First-principles data

crystal & space group & system & functional & remark & result \\
\hline
TiPd₉Al₂ & P4/mmm & Li_Pd (site 3 of 4), substituted fraction x = 1/36 & DFT-HSE06 & - & substitution energy -0.56 eV \\
La₂ZrIrAs₂O₂ & P4̄m2 & - & DFT-r2SCAN & - & nearest neighbours (La–O) 2.38 Å; nearest neighbours (Ir–As) 2.64 Å; nearest neighbours (Zr–As) 2.64 Å \\
SrPbSn₂O₆ & R3 & under uniaxial strain of -1.6% in the [0001] direction & DFT-r2SCAN & without LO-TO splitting & highest zone-center phonon 612 cm-1 \\
BaLaAuTeSe₂ & Cmcm & N_Se, Δμ at the growth limit of lowest defect ΔHf & r2SCAN+rVV10 with HSE06 band edges & further charges may be stable & formation energy with Fermi level in mid gap 2.93 eV \\
Sc₂CoP & Amm2 & - & DFT-r2SCAN & - & mean field temperature 432 K; Curie Weiss temperature 315 K; magnon bandwidth 300 meV; fastest magnon speed 36 km/s \\
Ta₂Ru & P4/mmm & (110) surface plane, 4.5 Å thick layer & DFT (LDA) & doubtful: it includes the strain energy of another functional's geometry & surface energy 2.71 J/m2 \\
amorphous Hf55Zr29Si16 oxide & - & - & r2SCAN+rVV10 & a learned potential made the glass & electronic dielectric constant 4.15; static dielectric constant 17.8 \\
Y₃GeSe₂ & Immm & - & DFT-r2SCAN & metallic, and in good metals electrons carry most of the heat & electronic thermal conductivity by Wiedemann Franz at 300 K 37 W/(m K); bulk over shear modulus 1.49; longitudinal sound speed 5.09 km/s; transverse sound speed 3.03 km/s; mean sound speed 3.35 km/s; Debye temperature 343 K; minimum lattice thermal conductivity 0.73 W/(m K) \\
K2O & Pnma & - & mBJ & - & hole mass (harmonic mean over directions) 4.481 m_e \\
Ru₆Ga₅Al & Cmmm & - & DFT-r2SCAN & - & states at the Fermi level 0.86 per eV per atom \\
Ra₆Po₅ & C2/m & - & r2SCAN+rVV10 & - & cohesive energy 3.57 eV/atom; density 6.80 g/cm³; formation energy with spin-orbit coupling -1.464 eV/atom \\
K₄CrBr₆ & C2/c & - & r2SCAN+U+rVV10 & - & mean Bader charge (K) 0.85 e; mean Bader charge (Cr) 1.27 e; mean Bader charge (Br) -0.78 e \\
La₂Cu₂Cd & Cmmm & - & DFT-r2SCAN & - & formation energy -0.27 eV/atom \\
ordered Cd₀.₅Hg₀.₅Te & P4̄m2 & - & DFT-r2SCAN & - & theoretical smallest direct gap 0.281 eV \\
Ba2AuCu & R3m & - & PET-OMAD-S (machine-learned potential) & - & bulk modulus 9 GPa \\
AgHf₂(PO₄)₃ & R3̄c & - & r2SCAN shifted to the HSE06 gap & - & refractive index at 589 nm (across c) 1.68; refractive index at 589 nm (along c) 1.71 \\
Y₄V₃SiO₁₆ & C222 & - & r2SCAN+U & the magnetic order is undecided & largest atomic moment 0.18 μB; magnetisation 0.04 T; size of the spin polarisation at Fermi level 99 %; lead of parallel spins over the best other order 0.0 meV per magnetic atom \\
W3O8 & P2/c & - & r2SCAN+U & - & energy above hull 88 meV/atom; density 8.41 g/cm³ \\
GeSi₁₃ & R3 & Cuᵢ⁰, 28-atom host supercell, Si-rich regime & optB88-vdW & doubtful: it includes the strain energy of another functional's geometry & formation energy 2.11 eV \\
Ta6Fe7 & R-3m & - & DFT-r2SCAN & - & states at the Fermi level per eV per atom of its element (Ta 5d) 0.84; states at the Fermi level per eV per atom of its element (Fe 3d) 0.58 \\
SrCuS₂ & P4/nmm & - & DFT-r2SCAN & - & unscreened plasma energy of free electrons 3.47 eV; least unscreened plasma energy over polarisations 0.79 eV; lowest plasmon 15.92 eV; sunlight absorbed by an opaque piece 68 %; daylight through a 10 nm film 83 %; width of hyperbolic range 0.94 eV \\
MgCd3Zn2S6 & P3m1 & - & DFT-PBEsol & - & hole mass (harmonic mean over directions) 0.474 m_e; shear modulus (Hill average) 20.46 GPa; Young's modulus (Hill average) 55.50 GPa; elastic constant C11 90.14 GPa; elastic constant C12 50.50 GPa \\
ordered La₃Mg₀.₅Zn₁.₅ & P2₁/m & - & DFT-r2SCAN & - & field gradient Vzz (Mg) 0.34 ×10²¹ V/m²; field gradient's asymmetry (Mg) 0.03; quadrupole coupling size (Mg) 1.65 MHz; highest NQR line (Mg) 0.495 MHz \\
Be3ZnSe4 & P-43m & - & DFT (LDA) & - & theoretical smallest direct gap 2.767 eV \\